Calculated properties

crystal & space group & system & method & remark & theoretical band gap [eV] & expt. \\
\hline
Sr2Sc2O5 & C2/m & - & DFT-r2SCAN & - & 4.13 & - \\
SrLi₂GeS₂Se₂ & C2 & +2% biaxial strain in the (001) plane, other dimensions held & r2SCAN+D3(BJ) & - & 2.04 & - \\
ordered Mg₀.₅Cd₀.₅Te & P-3m1 & - & WC & - & 0.00 & - \\
Lu₃BiO₆ & R-3 & - & DFT-HSE06 & - & 3.80 & - \\
ZnF₂ & Cmce & - & DFT-HSE06 & - & 6.53 & ZnF2 (P42/mnm): band gap = 7.0 eV \\
TiPdP & P-62m & - & DFT-r2SCAN & - & 0.00 & - \\
TlPaCl₅ & C2/c & - & DFT-HSE06 & - & 3.27 & - \\
LuCuO2 & R-3m & -1.6% uniaxial strain along [1-100] & DFT-r2SCAN & - & 2.67 & - \\
GeS & P2₁/m & - & DFT-HSE06 & - & 0.46 & GeS (phase not stated): band gap = 1.65 eV (direct) \\
ordered GeS₀.₅Se₁.₅ & Cm & -3.6% biaxial strain in the (001) plane & QSGW & - & 2.80 & - \\
ordered RuSb₁.₅As₀.₅ & Pm & - & DFT-HSE06 & - & 0.42 & - \\
Sn₄SiCGe₄ & P1 & +1% biaxial strain in the (001) plane, other dimensions held & DFT-PBEsol & - & 0.00 & - \\
Mo2Sn3Pb & Fmm2 & - & r2SCAN+SOC & - & 0.00 & - \\
La₂Ru₃ & Cmce & - & DFT-HSE06 & - & 0.00 & - \\
La₂SiBr₂ & P-3m1 & - & r2SCAN+rVV10 & - & 0.46 & - \\
Ba₅Zr₂N₆ & P-1 & - & DFT-HSE06 & - & 2.39 & - \\
LiCuUS₄ & Imm2 & - & DFT-HSE06 & - & 1.31 & - \\
Ba₃Sc₂Bi₄ & C2/m & -0.75% biaxial strain in the (100) plane & evGW0@r2SCAN & doubtful: the step to a band edge, which was taken from another method's bands, may not hold here & 1.02 & - \\
KScF₄ & C2/m & - & DFT-r2SCAN & - & 6.93 & - \\
BaSbS₂F & P2₁/c & - & rVV10 & - & 1.54 & - \\
Cu₂PbS₂Se & Cm & - & WC & - & 0.00 & - \\
LiCuMn₂O₆ & Cm & - & DFT-HSE06 & - & 2.07 & - \\
PbZnSSe & R3m & - & DFT-r2SCAN & - & 0.48 & - \\
AcMoO₃ & Imma & - & r2SCAN+U & - & 3.00 & - \\
HgNiCl5 & C2/c & - & DFT-HSE06 & - & 1.30 & - \\
Hf2ZrAl & P4/mmm & - & SCAN & - & 0.00 & - \\
Ac2CuOsO8 & P-1 & - & DFT-HSE06 & - & 0.96 & - \\
C₇H₃Br₂N & C2/m & - & r2SCAN+rVV10 & - & 3.36 & - \\
LiMgPdGa & F-43m & - & DFT-r2SCAN & - & 0.00 & - \\
La₄PdO₇ & C2/m & -4.5% uniaxial strain along [100], other dimensions held & DFT-PBEsol & - & 0.33 & - \\
C₁₀H₄Cl₄N₂O₂ & C2/c & - & DFT-HSE06 & - & 3.60 & - \\
InAl2P3 & I-4m2 & on the lattice of InAl2As3 & DFT-r2SCAN & - & 1.88 & - \\